Calculated properties

Task: estimate the r2SCAN + spin-orbit coupling result for AsCuSSi in R3m (remark: The undoped crystal's own electrons and holes change the coefficient by 10 μV/K or more up to 10¹⁹ per cm³ at 600 K and up to 10²⁰ at 900 K, and the second set's often at heavier doping and lower temperature too. Those values, of which some even have their sign reversed, hang on the gap, and on giving electrons and holes the same relaxation time. r2SCAN usually makes a gap too narrow. HSE06 gives these bands a gap of 0.99 eV).
Answer: undoped conductivity over relaxation time (300 K) 0.0025 ×10¹⁸ per Ω m s, undoped conductivity over relaxation time (600 K) 0.29 ×10¹⁸ per Ω m s and undoped conductivity over relaxation time (900 K) 1.8 ×10¹⁸ per Ω m s

Task: estimate the HSE06 + spin-orbit coupling result for Ba4O3 in P-43m.
Answer: undoped conductivity over relaxation time (300 K) 0.0011 ×10¹⁸ per Ω m s, undoped conductivity over relaxation time (600 K) 0.22 ×10¹⁸ per Ω m s and undoped conductivity over relaxation time (900 K) 1.6 ×10¹⁸ per Ω m s

Task: estimate the r2SCAN + spin-orbit coupling result for Au3CsSe2 in P-3m1.
Answer: undoped conductivity over relaxation time (a, 900 K) 0.00011 ×10¹⁸ per Ω m s and undoped conductivity over relaxation time (c, 900 K) 7e-05 ×10¹⁸ per Ω m s

Q: What does r2SCAN + spin-orbit coupling give for BiInO2 in P63/mmc (remark: The undoped crystal's own electrons and holes change the coefficient by 10 μV/K or more up to 10²¹ per cm³ at 300 K, up to 10²¹ at 600 K and up to 10²¹ at 900 K, and the second set's often at heavier doping and lower temperature too. Those values, of which some even have their sign reversed, hang on the overlap, and on giving electrons and holes the same relaxation time. r2SCAN can close a real gap)?
A: The undoped conductivity over relaxation time (300 K) is 650 ×10¹⁸ per Ω m s, the undoped conductivity over relaxation time (600 K) is 640 ×10¹⁸ per Ω m s and the undoped conductivity over relaxation time (900 K) is 640 ×10¹⁸ per Ω m s.

Task: estimate the r2SCAN + spin-orbit coupling result for GaLa5Te8 in I-4 (remark: The undoped crystal's own electrons and holes change the coefficient by 10 μV/K or more up to 10¹⁸ per cm³ at 900 K, and the second set's often at heavier doping and lower temperature too. Those values hang on the gap, and on giving electrons and holes the same relaxation time. r2SCAN usually makes a gap too narrow. HSE06 gives these bands a gap of 1.38 eV).
Answer: undoped conductivity over relaxation time (600 K) 8.2e-05 ×10¹⁸ per Ω m s and undoped conductivity over relaxation time (900 K) 0.0059 ×10¹⁸ per Ω m s

Q: What does r2SCAN + spin-orbit coupling give for CuScSe3Sr in P21/m (remark: The undoped crystal's own electrons and holes change the coefficient by 10 μV/K or more up to 10¹⁸ per cm³ at 600 K and up to 10¹⁹ at 900 K, and the second set's often at heavier doping and lower temperature too. Those values, of which some even have their sign reversed, hang on the gap, and on giving electrons and holes the same relaxation time. r2SCAN usually makes a gap too narrow. HSE06 gives these bands a gap of 1.27 eV)?
A: The undoped conductivity over relaxation time (third, 300 K) is 2e-06 ×10¹⁸ per Ω m s, the undoped conductivity over relaxation time (third, 600 K) is 0.0014 ×10¹⁸ per Ω m s and the undoped conductivity over relaxation time (third, 900 K) is 0.015 ×10¹⁸ per Ω m s.

Q: What does r2SCAN + spin-orbit coupling give for SeSi2 in Cmcm (remark: The undoped crystal's own electrons and holes change the coefficient by 10 μV/K or more up to 10¹⁹ per cm³ at 300 K, up to 10²⁰ at 600 K and up to 10²⁰ at 900 K, and the second set's often at heavier doping and lower temperature too. Those values, of which some even have their sign reversed, hang on the gap, and on giving electrons and holes the same relaxation time. r2SCAN usually makes a gap too narrow. HSE06 gives these bands a gap of 0.50 eV)?
A: The undoped conductivity over relaxation time (300 K) is 0.59 ×10¹⁸ per Ω m s, the undoped conductivity over relaxation time (600 K) is 2.7 ×10¹⁸ per Ω m s and the undoped conductivity over relaxation time (900 K) is 5.4 ×10¹⁸ per Ω m s.

Q: What does r2SCAN + spin-orbit coupling give for RhSSn in P21/c (remark: The undoped crystal's own electrons and holes change the coefficient by 10 μV/K or more up to 10¹⁸ per cm³ at 300 K, up to 10¹⁹ at 600 K and up to 10²⁰ at 900 K, and the second set's often at heavier doping and lower temperature too. Those values hang on the gap, and on giving electrons and holes the same relaxation time. r2SCAN usually makes a gap too narrow. HSE06 gives these bands a gap of 0.53 eV)?
A: The undoped conductivity over relaxation time (best conducting, 300 K) is 0.036 ×10¹⁸ per Ω m s, the undoped conductivity over relaxation time (best conducting, 600 K) is 1.2 ×10¹⁸ per Ω m s, the undoped conductivity over relaxation time (best conducting, 900 K) is 4.9 ×10¹⁸ per Ω m s, the undoped conductivity over relaxation time (second, 300 K) is 0.033 ×10¹⁸ per Ω m s, the undoped conductivity over relaxation time (second, 600 K) is 1.1 ×10¹⁸ per Ω m s and the undoped conductivity over relaxation time (second, 900 K) is 4.1 ×10¹⁸ per Ω m s.

Q: What does HSE06 give for half-Heusler AuErSn in F-43m?
A: The undoped conductivity over relaxation time (300 K) is 0.12 ×10¹⁸ per Ω m s, the undoped conductivity over relaxation time (600 K) is 2.0 ×10¹⁸ per Ω m s and the undoped conductivity over relaxation time (900 K) is 6.3 ×10¹⁸ per Ω m s.

Q: What does r2SCAN + spin-orbit coupling give for Al2AsCuSe2 in I-4m2 (remark: The undoped crystal's own electrons and holes change the coefficient by 10 μV/K or more up to 10¹⁸ per cm³ at 900 K, and the second set's often at heavier doping and lower temperature too. Those values hang on the gap, and on giving electrons and holes the same relaxation time. r2SCAN usually makes a gap too narrow. HSE06 gives these bands a gap of 1.77 eV)?
A: The undoped conductivity over relaxation time (600 K) is 9.9e-05 ×10¹⁸ per Ω m s and the undoped conductivity over relaxation time (900 K) is 0.0075 ×10¹⁸ per Ω m s.

Task: estimate the HSE06 + spin-orbit coupling result for Nb4AlC3 in P63/mmc.
Answer: undoped conductivity over relaxation time (a, 300 K) 270 ×10¹⁸ per Ω m s, undoped conductivity over relaxation time (a, 600 K) 270 ×10¹⁸ per Ω m s and undoped conductivity over relaxation time (a, 900 K) 270 ×10¹⁸ per Ω m s

Task: estimate the HSE06 + spin-orbit coupling result for HgZnSeS in R3m.
Answer: undoped conductivity over relaxation time (a, 900 K) 0.0035 ×10¹⁸ per Ω m s and undoped conductivity over relaxation time (c, 900 K) 0.0035 ×10¹⁸ per Ω m s